First-principles data

Mg5S3Se2 [R3m] by PET-MAD-S 1.6 (machine-learned potential) → cell volume (hexagonal axes) 723.6 Å³, number of atoms in the cell 30
monoclinic As4 Mo1 Nb1 [P2/m, No. 10] by PBEsol → cell volume V 205.7 Å³, number of formula units Z 2, volume per atom 17.14 Å³